DFT results

compound & symmetry & case & theory & electronic heat capacity coefficient γ [mJ/(mol K²)] \\
\hline
Mo2WB2 & P4/mbm & - & PBEsol+DMFT & 5.640 \\
monoclinic nickel trialuminide (NiAl3) & C2/m & -1% axial strain in the [100] direction & PBEsol+DMFT & 4.616 \\
monoclinic FeMnSi$_{2}$ & P2$_{1}$ & - & PBEsol+DMFT & 14.824 \\
hexagonal GaIrTi & P6$_{3}$/mmc & - & PBEsol+DMFT & 5.199 \\
cubic RhBaSi & P2$_{1}$3 & biaxially strained by -3% in the (110) plane & PBEsol+DMFT & 5.835 \\
tetragonal SnNb & I4/mmm & - & PBEsol+DMFT & 4.348 \\
MoIr2Co & Ama2 & - & PBEsol+DMFT & 11.632 \\
monoclinic Ir$_{10}$CrTa & C2/m & - & PBEsol+DMFT & 29.05 \\
tetragonal Ni$_{4}$Rh & I4/m & - & PBEsol+DMFT & 54.65 \\
RhPd5 & P4/mmm & - & PBEsol+DMFT & 35.226 \\
Sr2LaNi & P4mm & - & PBEsol+DMFT & 12.740 \\
rhombohedral Sn$_{6}$Au$_{5}$Ni & R$\bar{3}$ & - & PBEsol+DMFT & 10.82 \\
orthorhombic IrNiRu$_{2}$Sr$_{2}$As$_{4}$ & C222 & biaxially strained by -2.4% in the (010) plane & PBEsol+DMFT & 13.98 \\
Zr5Sc3Fe2Co6 & C2 & - & PBEsol+DMFT & 72.88 \\
tetragonal Co$_{2}$ZrEr & P4/mmm & - & PBEsol+DMFT & 14.292 \\
orthorhombic NiCoRh$_{6}$ & Pmma & (2,2) superlattice & PBEsol+DMFT & 61.656 \\
rhombohedral Al$_{3}$MoSc$_{2}$ & R$\bar{3}$m & - & PBEsol+DMFT & 13.212 \\
tetragonal Fe$_{2}$BaPAs & I4mm & +1.5% axial strain in the [100] direction & PBEsol+DMFT & 9.725 \\
trigonal VWTa$_{2}$Se$_{8}$ & P3m1 & - & PBEsol+DMFT & 30.42 \\
Nb6GaGe & Pm-3 & - & PBEsol+DMFT & 30.936 \\
La2Ru2GeSi & P4mm & at 8 GPa & PBEsol+DMFT & 10.326 \\
rhombohedral Ni$_{5}$PtCo & R3m & - & PBEsol+DMFT & 114.17 \\
trigonal Ga$_{2}$Ti$_{3}$HfN$_{2}$ & P3m1 & - & PBEsol+DMFT & 8.688 \\
CsCl-type RuSi & Pm-3m & - & PBEsol+DMFT & 0.632 \\